First-principles data

| formula | symmetry | system | experiment | functional | remark | result |
|---|---|---|---|---|---|---|
| Sr4LaY3Te8 | R-3m | - | - | r2SCAN+rVV10 | - | lightness in the CIE L*a*b* color space 41; a* coordinate in CIELAB color space 3; CIELAB b* -15; CIELAB chroma C* 15 |
| Sc2HfCuAu2Zn3 | Amm2 | - | - | r²SCAN | - | unscreened plasma frequency 3.76 eV; r.m.s. Fermi speed 3.80 ×10⁵ m/s; ρ0 × λ 15.4 ×10⁻¹⁶ Ω m²; lowest free-carrier plasma energy 2.24 eV; ħω_p (max) 5.52 eV; ρλ product along the best axis 7.83 ×10⁻¹⁶ Ω m² |
| RhPt9Cu2 | P4/mmm | - | - | r²SCAN | - | Rh-site μ_spin magnitude (incl. SOC) 0.85 μ_B |
| WTiN | P2/m | - | - | GGA-PBEsol | - | near-Fermi-level density of states (DOS, window half-width ≈ 0.2 eV) 0.612 states/eV per atom; orientationally averaged unscreened plasma frequency 4.032 eV; ⟨ρλ⟩ (orientational average) 11.50 10⁻¹⁶ Ω m² |
| Au4ZnIn | Imma | - | - | r²SCAN | - | magnitude of the In quadrupole coupling constant 158 MHz; frequency of the uppermost In NQR line 26.1 MHz |
| YCu2Sn2 | P4/nmm | +2% biaxial strain in the (001) plane | - | LDA | doubtful | near-Fermi-level density of states (DOS, window half-width ≈ 0.2 eV) 0.331 states/eV per atom |
| InAlSb2 | R3m | V_Al defect, under the most favorable growth conditions for the defect | - | r2SCAN+rVV10 with HSE06 band edges | - | defect formation energy at mid-gap 1.59 eV |
| MnB | I41/amd | - | MnB (Pnma): Debye temperature = 356 K (calorimetric, low-temperature specific heat) | r²SCAN | metallic, and in good metals electrons carry most of the heat | Pugh ratio (K/G) 1.25; speed of longitudinal sound waves 8.90 km/s; transverse acoustic velocity 5.54 km/s; average sound velocity 6.10 km/s; θD 894 K; κL,min 2.7 W/mK |
| Sr4CaCl10 | Immm | - | - | r²SCAN | - | net magnetization 0.00 μB/atom |
| amorphous La0.88Si0.12O1.56 | - | - | - | r2SCAN+rVV10 | a learned potential made the glass; this method failed its lab check; its conductivities tend to be low | vibrational thermal conductivity at 600 K in the Allen–Feldman model 0.768 W/mK |
| AgInSeS | Cc | - | - | r2SCAN+rVV10 | - | mean on-site interatomic force constant (IFC) for Ag 49 N/m; mean on-site interatomic force constant (IFC) for In 148 N/m; mean on-site interatomic force constant (IFC) for Se 122 N/m; mean on-site interatomic force constant (IFC) for S 131 N/m |
| PtAu2Sn4 | C2/m | - | - | r²SCAN | - | shear modulus 32.0 GPa; modulus of elasticity in tension 85.6 GPa; Poisson's ratio (μ) 0.34; ρ_calc 10.9 g/cm^3; incompressibility K 86.8 GPa; A^U 1.5 |
| Be8MnAl7Si8N24 | P1 | - | - | r²SCAN | the magnetic order is undecided | net magnetization 0.08 μB/atom |
| LaPtGe2Al | I4mm | - | - | HSE | - | near-Fermi-level density of states (DOS, window half-width ≈ 0.2 eV) 0.295 states/eV per atom |
| MgNiF5 | C2/c | - | - | r2SCAN+U | - | computed VBM–CBM gap 1.50 eV |
| NbRu | P4/mmm | - | - | r²SCAN | - | magnitude of the Ru quadrupole coupling constant 43.0 MHz; frequency of the uppermost Ru NQR line 12.9 MHz |